DFT results

Task: estimate the MACE-MPA-0 (machine-learned potential) result for LaPdGa [P-6m2, #187].
Answer: cell volume 69.57 Å³ and number of atoms in the cell 3

Task: estimate the DFT (r2SCAN) result for Ti4Nb2C3P3 [C2/c, #15].
Answer: unit cell volume (48 atoms) 620.2 Å³ and volume per atom 12.92 Å³

Q: What does hybrid DFT (HSE06) give for BaSrPdZn [R3m, #160]?
A: The volume of the unit cell (hexagonal axes, Z = 3) is 436.3 Å³.

Task: estimate the r2SCAN+rVV10 result for Bi3O2S3 [C2/m, #12].
Answer: unit cell volume 656.3 Å³ and number of formula units Z 4

Task: estimate the r2SCAN+SOC result for BaCaBiF [P4/nmm, #129].
Answer: cell volume (Z = 2) 244.3 Å³

Q: What does DFT-PBEsol give for Sr2CaPbSe4 [P2/m, #10]?
A: The unit cell volume is 228.1 Å³ and the number of formula units Z is 1.

Task: estimate the DFT-PBE result for In2Ga3Al3N8 [Cm, #8].
Answer: cell volume 394.9 Å³, number of formula units Z 2 and volume per atom 12.34 Å³

Task: estimate the optB88-vdW result for Co3Sn2S2 [R-3m].
Answer: unit cell volume (hexagonal axes) 332.4 Å³, number of atoms in the cell 21 and volume per atom 15.83 Å³

Q: What does rVV10 give for ZrSiS4 [P2/m]?
A: The cell volume (Z = 1) is 125.8 Å³.

Q: What does PET-OMAD-S (machine-learned potential) give for AuGa2 [Fm-3m, #225]?
A: The unit cell volume (Z = 4) is 224.8 Å³ and the volume per atom is 18.73 Å³.

Q: What does r2SCANh give for SrCa2LaMnFeNb2O12 [Cc, #9]?
A: The unit-cell volume is 996.8 Å³ and the number of formula units Z is 4.

Q: What does DFT-PBEsol give for HfZr2TiSe8 [I-42m]?
A: The unit cell volume is 550.9 Å³ and the number of atoms in the cell is 24.

Q: What does DFT-PBEsol give for PbBiO2Cl [Cmcm]?
A: The volume of the conventional unit cell (20 atoms) is 383.2 Å³.

Task: estimate the SCAN result for ZrOsCoGa [F-43m, #216].
Answer: volume of the unit cell 232.2 Å³ and number of formula units Z 4

Task: estimate the mBEEF result for V5Cr3 [P4/mmm, #123].
Answer: conventional cell volume 97.59 Å³, number of atoms in the cell 8 and volume per atom 12.20 Å³

Task: estimate the r2SCAN+D3(BJ) result for LaSeBr [P4/nmm, #129].
Answer: unit cell volume (6 atoms) 163.9 Å³